First-principles data

hybrid DFT (HSE06) predicts that Fe replacing Tb in TbBi$_{2}$O$_{4}$Br (P4/mmm, No. 123) (remark: 4f levels left out) has an acceptor ionization energy (0/-1) of 1.76 eV and a (0/-1) CTL below the CBM of 0.52 eV.
PBE0 predicts that a Ti dopant on a Hf site paired with a vacant Si site (Ti_Hf–Va_Si) in hafnon (HfSiO4) (remark: Ti_Hf–v_Si(-4) may not be converged; Ti_Hf–v_Si can rearrange into a lower defect) has a (-3/-4) CTL above the VBM of 3.38 eV.
r2SCAN with HSE06 band edges gives a Se interstitial (Se_i) in ordered ZnSe0.2S0.8 (I-4m2) a (+2/+1) CTL above the VBM of 0.47 eV, a (+2/+1) CTL below the CBM of 2.57 eV, a (+1/0) CTL above the VBM of 0.78 eV and a donor ionization energy (+1/0) of 2.26 eV.
hybrid DFT (HSE06) predicts that Co on Zr's site in Zr2ON2 (P1) (site 1a at 0.53 0.27 0.33) has a (+1/0) CTL above the VBM of 0.41 eV, a donor ionization energy (+1/0) of 2.24 eV, an acceptor ionization energy (0/-1) of 0.50 eV, a (0/-1) CTL below the CBM of 2.15 eV, a (-1/-2) CTL above the VBM of 1.09 eV and a (-1/-2) CTL below the CBM of 1.56 eV.
hybrid DFT (HSE06) gives interstitial H in MgGeN2 (I-42d) a (+1/-1) CTL above the VBM of 3.19 eV and a (+1/-1) CTL below the CBM of 0.77 eV.
r2SCAN with HSE06 band edges predicts that interstitial In in AgInS2 (R-3m) (remark: further charges may be stable) has a (+1/0) CTL above the VBM of 0.90 eV and a donor ionization energy (+1/0) of 0.01 eV.
r2SCAN with HSE06 band edges predicts that a Mn dopant on a Zn site (Mn_Zn) in ordered ZnSe0.25S0.75 (P-43m) has a (+1/0) CTL above the VBM of 0.12 eV and a donor ionization energy (+1/0) of 2.90 eV.
hybrid DFT (HSE06) predicts that Mn on Zn's site in α-Zn2V2O7 (C2/c) has a (+2/+1) CTL above the VBM of 0.42 eV, a (+2/+1) CTL below the CBM of 3.62 eV, a (+1/0) CTL above the VBM of 2.20 eV and a donor ionization energy (+1/0) of 1.83 eV.
hybrid DFT (HSE06) gives holes trapped by the film itself in amorphous Nb2O5 (mean across sites) (remark: this method failed its lab check; a learned potential made the glass) a (+2/+1) CTL above the VBM of 2.10 eV, a (+2/+1) CTL below the CBM of 2.21 eV, a (+1/0) CTL above the VBM of 1.13 eV, a donor ionization energy (+1/0) of 3.18 eV, a (+2/0) CTL above the VBM of 1.61 eV and a (+2/0) CTL below the CBM of 2.70 eV.
hybrid DFT (HSE06) gives Li on Mg's site in MgCoBO4 (Pnma) an acceptor ionization energy (0/-1) of 1.30 eV and a (0/-1) CTL below the CBM of 3.10 eV.
r2SCAN+rVV10 with HSE06 band edges predicts that a Sn dopant on an In site (Sn_In) in CuAu-type In0.5Ga0.5As has a (+1/0) CTL above the VBM of 0.70 eV and a donor ionization energy (+1/0) of 0.00 eV.
hybrid DFT (HSE06) gives antisite C on the N sublattice (C_N) in Al5C3N (P6_3mc) an acceptor ionization energy (0/-1) of 0.16 eV and a (0/-1) CTL below the CBM of 1.47 eV.
r2SCAN with HSE06 band edges predicts that an O dopant on an As site (O_As) in ordered In0.125Ga0.875As (F-43m) (crystallographic site 16e, x/a = 0.13, y/b = 0.13, z/c = 0.13) has a (+1/-1) CTL above the VBM of 0.75 eV and a (+1/-1) CTL below the CBM of 0.30 eV.
hybrid DFT (HSE06) gives a N dopant on a S site (N_S) in Sc2S3 (P-1) (2i Wyckoff site with reduced coordinates (0.34, 0.62, 0.12)) a (+1/-1) CTL above the VBM of 0.37 eV and a (+1/-1) CTL below the CBM of 1.87 eV.
r2SCAN with HSE06 band edges predicts that antisite Ge on the Ca sublattice (Ge_Ca) in CaGe2O5 (P-1) (remark: further charges may be stable) has a (+2/0) CTL above the VBM of 1.96 eV and a (+2/0) CTL below the CBM of 2.67 eV.
r2SCAN with HSE06 band edges predicts that a Mg dopant on a Cu site (Mg_Cu) in Cu2Al2SeS3 (C2) has a (+1/-1) CTL above the VBM of 2.40 eV and a (+1/-1) CTL below the CBM of 0.46 eV.
hybrid DFT (HSE06) predicts that Se on P's site in Sr3P4 (Fdd2) (site 16b at 0.09 0.17 0.99) has a (+1/0) CTL above the VBM of 0.63 eV, a donor ionization energy (+1/0) of 0.87 eV, an acceptor ionization energy (0/-1) of 0.95 eV and a (0/-1) CTL below the CBM of 0.54 eV.
DD-RSH-CAM gives antisite O on the P sublattice (O_P) in Ba3(BO3)P (P6_3/mmc) a (+1/0) CTL above the VBM of 1.65 eV, a donor ionization energy (+1/0) of 1.23 eV, an acceptor ionization energy (0/-1) of 2.29 eV and a (0/-1) CTL below the CBM of 0.59 eV.
DD-RSH-CAM predicts that a K dopant on a Ba site (K_Ba) in NaCl-type BaS (remark: further charges may be stable) has a (+1/-1) CTL above the VBM of 0.81 eV and a (+1/-1) CTL below the CBM of 3.08 eV.
DFT (r2SCAN) predicts that a Mg dopant on a Zr site paired with a Sr dopant on a Zr site (Mg_Zr–Sr_Zr) in monoclinic ZrO2 (remark: the host may rearrange around Mg_Zr–Sr_Zr(-2)) has a (-2/-4) CTL above the VBM of 1.44 eV.
r2SCAN+rVV10 with HSE06 band edges predicts that a vacant S site (Va_S) in Hg2Cd3SeS4 (I-4m2) (4f site at (0, 0.5, 0.65)) (remark: further charges may be stable) has a (+2/0) CTL above the VBM of 0.45 eV and a (+2/0) CTL below the CBM of 0.59 eV.
hybrid DFT (HSE06) gives Cu on Mg's site in antifluorite Mg2Ge (Fm-3m) an acceptor ionization energy (0/-1) of 0.02 eV and a (0/-1) CTL below the CBM of 0.49 eV.
PBE0 gives an As dopant on a Si site paired with a Mg dopant on a Si site (As_Si–Mg_Si) in quartz (SiO2) (P3_221) an acceptor ionization energy (0/-1) of 2.50 eV.
r2SCAN with HSE06 band edges gives a Ba interstitial (Ba_i) in Ba3Sr4O7 (Immm) (remark: further charges may be stable) a (+2/+1) CTL above the VBM of 3.80 eV, a (+2/+1) CTL below the CBM of 0.06 eV, a (+1/0) CTL above the VBM of 3.85 eV and a donor ionization energy (+1/0) of 0.00 eV.
DD-RSH-CAM gives a H interstitial (H_i) in LiZn(CO3)(OH) (Pmn2_1) a (+1/-1) CTL above the VBM of 6.08 eV and a (+1/-1) CTL below the CBM of 2.95 eV.
DD-RSH-CAM gives a N dopant on an O site (N_O) in NaPbB5O9 (P2_1/c) (crystallographic site 4e, x/a = 0.43, y/b = 0.63, z/c = 0.73) an acceptor ionization energy (0/-1) of 2.88 eV and a (0/-1) CTL below the CBM of 4.97 eV.
DD-RSH-CAM predicts that a vacant P site (Va_P) in RuPS (P2_1/c) (remark: further charges may be stable) has a (+1/0) CTL above the VBM of 0.26 eV, a donor ionization energy (+1/0) of 0.78 eV, an acceptor ionization energy (0/-1) of 0.58 eV and a (0/-1) CTL below the CBM of 0.46 eV.
r2SCAN with HSE06 band edges predicts that a N dopant on a Te site (N_Te) in LaCuTeS (P2_1/c) has an acceptor ionization energy (0/-1) of 0.01 eV and a (0/-1) CTL below the CBM of 1.05 eV.
r2SCAN with HSE06 band edges gives a B dopant on a Si site (B_Si) in hexagonal MoSi2 an acceptor ionization energy (0/-1) of 0.00 eV and a (0/-1) CTL below the CBM of 0.54 eV.
r2SCAN with HSE06 band edges gives a F dopant on an O site (F_O) in Mg6TiO8 (Fm-3m) (crystallographic site 24e, x/a = 0.23, y/b = 0, z/c = 0) (remark: further charges may be stable) a (+1/0) CTL above the VBM of 4.65 eV and a donor ionization energy (+1/0) of 0.82 eV.
hybrid DFT (HSE06) gives Cu in an interstitial position (Cu_i) in amorphous Al2HfO5 (mean across sites) (remark: this method failed its lab check; a learned potential made the glass) a (+2/+1) CTL above the VBM of 2.18 eV, a (+2/+1) CTL below the CBM of 3.55 eV, a (+1/-1) CTL above the VBM of 4.74 eV and a (+1/-1) CTL below the CBM of 0.99 eV.
r2SCAN+rVV10 with HSE06 band edges predicts that a P interstitial (P_i) in NaCl-type LaP (remark: further charges may be stable) has a (+3/+2) CTL above the VBM of 0.12 eV, a (+3/+2) CTL below the CBM of 0.01 eV, a (+2/+1) CTL above the VBM of 0.12 eV, a (+2/+1) CTL below the CBM of 0.01 eV, a (+1/0) CTL above the VBM of 0.12 eV and a donor ionization energy (+1/0) of 0.00 eV.